| formula | space group | case | theory | result |
|---|---|---|---|---|
| K3SbSe3 | P213 | at a temperature of 300 K | r2SCAN+rVV10 | lattice thermal conductivity 0.41 W/(m K); isotopically pure lattice thermal conductivity 0.42 W/(m K); lattice thermal conductivity in 100 nm grains 0.37 W/(m K); lattice thermal diffusivity 0.34 mm²/s; isochoric heat capacity 1.23 MJ/(m³ K); heat capacity weighted anharmonic linewidth percent of frequency 4.5 |
| La3AgSnSe7 | P63 | at a temperature of 600 K | r2SCAN+rVV10 | lattice thermal conductivity 0.66 W/(m K); isotopically pure lattice thermal conductivity 0.67 W/(m K); lattice thermal conductivity in 100 nm grains 0.58 W/(m K); lattice thermal diffusivity 0.43 mm²/s; isochoric heat capacity 1.55 MJ/(m³ K); heat capacity weighted anharmonic linewidth percent of frequency 4.9 |
| CaMg2SbN | P4/mmm | at a temperature of 600 K | r²SCAN | lattice thermal conductivity (a) 2.9 W/(m K); lattice thermal conductivity (b) 2.9 W/(m K); lattice thermal conductivity (c) 2.0 W/(m K) |
| double perovskite Sr2ZnWO6 | P21/c | at a temperature of 300 K | r²SCAN | lattice thermal conductivity 2.6 W/(m K); isotopically pure lattice thermal conductivity 2.6 W/(m K); lattice thermal conductivity in 100 nm grains 2.3 W/(m K); lattice thermal diffusivity 0.98 mm²/s; isochoric heat capacity 2.68 MJ/(m³ K); heat capacity weighted anharmonic linewidth percent of frequency 3.5 |
| FeNbTe3 | P21/m | at 600 K | r2SCAN+rVV10 | lattice thermal conductivity (a) 0.81 W/(m K); lattice thermal conductivity (b) 3.6 W/(m K); lattice thermal conductivity (c) 2.2 W/(m K) |
| Ag2Sc2GeO6 | C2/m | at a temperature of 600 K | r²SCAN | lattice thermal conductivity (a) 4.6 W/(m K); lattice thermal conductivity (b) 4.1 W/(m K); lattice thermal conductivity (c) 6.9 W/(m K) |
| SrZn2WN4 | I-42m | at 600 K | r²SCAN | lattice thermal conductivity (a) 3.9 W/(m K); lattice thermal conductivity (b) 3.9 W/(m K); lattice thermal conductivity (c) 2.6 W/(m K) |
| Ba3MgGe2 | Ibam | at a temperature of 300 K | r²SCAN | lattice thermal conductivity 1.2 W/(m K); isotopically pure lattice thermal conductivity 1.2 W/(m K); lattice thermal conductivity in 100 nm grains 0.83 W/(m K); lattice thermal diffusivity 1.0 mm²/s; isochoric heat capacity 1.15 MJ/(m³ K); heat capacity weighted anharmonic linewidth percent of frequency 2.9 |